{"formula": "Ca3As2P", "sg": "P-62m", "xc": "r2SCAN+rVV10", "11 component of the elastic stiffness tensor in Voigt notation [GPa]": 100, "12 component of the elastic stiffness tensor in Voigt notation [GPa]": 37.1, "13 component of the elastic stiffness tensor in Voigt notation [GPa]": 25.1, "33 component of the elastic stiffness tensor in Voigt notation [GPa]": 113, "44 component of the elastic stiffness tensor in Voigt notation [GPa]": 34.9}
{"formula": "AgBa2Sb4Zn3", "sg": "No. 115", "xc": "r2SCAN+rVV10", "11 component of the elastic stiffness tensor in Voigt notation [GPa]": 78.8, "12 component of the elastic stiffness tensor in Voigt notation [GPa]": 50.3, "13 component of the elastic stiffness tensor in Voigt notation [GPa]": 34.7, "33 component of the elastic stiffness tensor in Voigt notation [GPa]": 91.9, "44 component of the elastic stiffness tensor in Voigt notation [GPa]": 33.0, "66 component of the elastic stiffness tensor in Voigt notation [GPa]": 7.5}
{"formula": "MgRbScTe3", "sg": "No. 11", "xc": "r2SCAN+rVV10", "46 component of the elastic stiffness tensor in Voigt notation [GPa]": 3.4}
{"formula": "Sc6SbAs3S2", "sg": "C2/m", "xc": "r²SCAN", "46 component of the elastic stiffness tensor in Voigt notation [GPa]": -6.6}
{"formula": "AgAlO8Se2", "sg": "No. 12", "xc": "r²SCAN", "11 component of the elastic stiffness tensor in Voigt notation [GPa]": 99.4, "12 component of the elastic stiffness tensor in Voigt notation [GPa]": 54.0, "13 component of the elastic stiffness tensor in Voigt notation [GPa]": 27.6, "22 component of the elastic stiffness tensor in Voigt notation [GPa]": 206, "23 component of the elastic stiffness tensor in Voigt notation [GPa]": 39.9, "33 component of the elastic stiffness tensor in Voigt notation [GPa]": 66.2}
{"formula": "SrIrF6", "sg": "R-3", "xc": "r²SCAN", "15 component of the elastic stiffness tensor in Voigt notation [GPa]": -6.6}
{"formula": "Ni6TaTi", "sg": "No. 187", "xc": "r²SCAN", "11 component of the elastic stiffness tensor in Voigt notation [GPa]": 390, "12 component of the elastic stiffness tensor in Voigt notation [GPa]": 162, "13 component of the elastic stiffness tensor in Voigt notation [GPa]": 137, "33 component of the elastic stiffness tensor in Voigt notation [GPa]": 415, "44 component of the elastic stiffness tensor in Voigt notation [GPa]": 71.1}
{"formula": "BaO8SiV2", "sg": "No. 12", "xc": "r²SCAN", "11 component of the elastic stiffness tensor in Voigt notation [GPa]": 83.8, "12 component of the elastic stiffness tensor in Voigt notation [GPa]": 53.0, "13 component of the elastic stiffness tensor in Voigt notation [GPa]": 32.5, "22 component of the elastic stiffness tensor in Voigt notation [GPa]": 207, "23 component of the elastic stiffness tensor in Voigt notation [GPa]": 54.0, "33 component of the elastic stiffness tensor in Voigt notation [GPa]": 121}